Calculated properties

r2SCAN predicts that SrNi$_{5}$As$_{3}$ (#63) has a field gradient Vzz (Sr) of 1.53 ×10²¹ V/m², a field gradient's asymmetry (Sr) of 0.20, a quadrupole coupling size (Sr) of 11.2 MHz and a highest NQR line (Sr) of 1.87 MHz.

r2SCAN predicts that ScNiRu2C (P4/mmm) has a field gradient Vzz (C) of 0.81 ×10²¹ V/m² and a field gradient's asymmetry (C) of 0.00.

r2SCAN+rVV10 gives RbEuHgSe$_{3}$ (#63) a field gradient Vzz (Rb) of 0.84 ×10²¹ V/m², a quadrupole coupling size (Rb) of 2.72 MHz and a highest NQR line (Rb) of 1.37 MHz.

r2SCAN predicts that Cs2AgMg2F7 (I4/mmm) has a field gradient Vzz (Mg) of -1.16 ×10²¹ V/m², a field gradient's asymmetry (Mg) of 0.00, a quadrupole coupling size (Mg) of 5.59 MHz and a highest NQR line (Mg) of 1.68 MHz.

r2SCAN+U gives MnCrF$_{5}$ (#15) a field gradient Vzz (Mn) of -5.32 ×10²¹ V/m², a field gradient's asymmetry (Mn) of 0.08, a quadrupole coupling size (Mn) of 42.4 MHz, a highest NQR line (Mn) of 12.7 MHz, a field gradient Vzz (Cr) of 4.14 ×10²¹ V/m² and a field gradient's asymmetry (Cr) of 0.70.

r2SCAN predicts that WNiRhPt (#119) has a field gradient Vzz (W) of -3.90 ×10²¹ V/m², a field gradient's asymmetry (W) of 0.00, a field gradient Vzz (Ni) of -3.66 ×10²¹ V/m², a field gradient's asymmetry (Ni) of 0.00, a quadrupole coupling size (Ni) of 14.4 MHz and a highest NQR line (Ni) of 7.18 MHz.

r2SCAN predicts that VMnRuPt (Pmmm) has a field gradient Vzz (V) of 0.91 ×10²¹ V/m², a field gradient's asymmetry (V) of 0.68, a quadrupole coupling size (V) of 1.14 MHz, a highest NQR line (V) of 0.233 MHz, a field gradient Vzz (Mn) of 0.43 ×10²¹ V/m² and a field gradient's asymmetry (Mn) of 0.57.

r2SCAN gives Co$_{2}$NiPdAl$_{4}$ (#166) a field gradient Vzz (Co) of 0.03 ×10²¹ V/m², a field gradient Vzz (Ni) of -0.30 ×10²¹ V/m², a field gradient's asymmetry (Ni) of 0.00, a quadrupole coupling size (Ni) of 1.18 MHz, a highest NQR line (Ni) of 0.590 MHz and a field gradient Vzz (Pd) of 0.34 ×10²¹ V/m².

r2SCAN gives LaPdAl$_{4}$ (#51) a field gradient Vzz (La) of 6.99 ×10²¹ V/m², a field gradient's asymmetry (La) of 0.24, a quadrupole coupling size (La) of 34.8 MHz, a highest NQR line (La) of 7.41 MHz, a field gradient Vzz (Pd) of 2.58 ×10²¹ V/m² and a field gradient's asymmetry (Pd) of 0.82.

r2SCAN+U gives SrCaNiWO$_{6}$ (#7) a field gradient Vzz (Sr) of -4.03 ×10²¹ V/m², a field gradient's asymmetry (Sr) of 0.73, a quadrupole coupling size (Sr) of 29.7 MHz, a highest NQR line (Sr) of 4.73 MHz, a field gradient Vzz (Ca) of -1.87 ×10²¹ V/m² and a field gradient's asymmetry (Ca) of 0.38.

r2SCAN gives Sr$_{2}$InGa$_{4}$Al$_{3}$ (#115) a field gradient Vzz (Sr) of 1.69 ×10²¹ V/m², a field gradient's asymmetry (Sr) of 0.21, a quadrupole coupling size (Sr) of 12.5 MHz, a highest NQR line (Sr) of 2.07 MHz, a field gradient Vzz (In) of -7.73 ×10²¹ V/m² and a field gradient's asymmetry (In) of 0.00.

r2SCAN+rVV10 gives BaSrRhIn (R3m) a field gradient Vzz (Ba) of -4.17 ×10²¹ V/m², a field gradient's asymmetry (Ba) of 0.00, a quadrupole coupling size (Ba) of 23.8 MHz, a highest NQR line (Ba) of 11.9 MHz, a field gradient Vzz (Sr) of 0.13 ×10²¹ V/m² and a field gradient's asymmetry (Sr) of 0.00.